{"formula": "Ca2Pd2Zn", "sg": "Immm", "case": "+5.4% shear strain between [010] and [100]", "xc": "HSE12", "density of states within about 0.2 eV of the Fermi energy [states/eV per atom]": 0.308, "ΔE vs. the undeformed cell [meV per atom]": 7.165, "shear stress [GPa]": 1.929}
{"formula": "ordered In0.75Al0.25P", "sg": "R-3m", "xc": "r2SCAN+D4", "remark": "doubtful", "density of states within about 0.2 eV of the Fermi energy [states/eV per atom]": 0.441}
{"formula": "L12 Ni3Si", "case": "+6.75% shear strain between [110] and [001]", "xc": "DFT (PBEsol)", "density of states within about 0.2 eV of the Fermi energy [states/eV per atom]": 0.546, "mean Fermi velocity ⟨vF⟩ [10⁵ m/s]": 1.550, "ΔE vs. the undeformed cell [meV per atom]": 21.86, "shear stress [GPa]": 10.02}
{"formula": "Hf4PdHg", "sg": "P4/mmm", "xc": "DFT (PBEsol)", "density of states within about 0.2 eV of the Fermi energy [states/eV per atom]": 0.678, "G_VRH [GPa]": 49.44, "Young's modulus E in the Hill approximation [GPa]": 132.1, "C11 [GPa]": 207.0, "C12 [GPa]": 81.38, "C13 [GPa]": 122.1}
{"formula": "FeCu7", "sg": "Fm-3m", "xc": "DFT (LDA)", "remark": "not the ground state", "density of states within about 0.2 eV of the Fermi energy [states/eV per atom]": 0.927, "spin polarization near EF [%]": -72.13, "largest local magnetic moment (spin contribution) [Bohr magnetons]": 2.325}
{"formula": "YNiB2", "sg": "Amm2", "xc": "SCAN+rVV10", "density of states within about 0.2 eV of the Fermi energy [states/eV per atom]": 0.561, "mean Fermi velocity ⟨vF⟩ [10⁵ m/s]": 2.904}
{"formula": "Lu2IrCo", "sg": "P4/mmm", "xc": "DFT (PBEsol)", "density of states within about 0.2 eV of the Fermi energy [states/eV per atom]": 0.413, "mean Fermi velocity ⟨vF⟩ [10⁵ m/s]": 5.337, "spin polarization near EF [%]": 25.60, "largest local magnetic moment (spin contribution) [Bohr magnetons]": 0.587, "MAE (positive for easy axis) [meV per atom]": -0.051, "Ku [MJ/m³]": -0.467}
{"formula": "TiNiCuAl", "sg": "F-43m", "case": "+1% biaxial strain in the (001) plane, other dimensions held", "xc": "SCAN+rVV10", "density of states within about 0.2 eV of the Fermi energy [states/eV per atom]": 0.487, "mean Fermi velocity ⟨vF⟩ [10⁵ m/s]": 3.416, "ΔE vs. the undeformed cell [meV per atom]": 2.697, "average in-plane normal stress (+ tensile, − compressive) [GPa]": 3.558}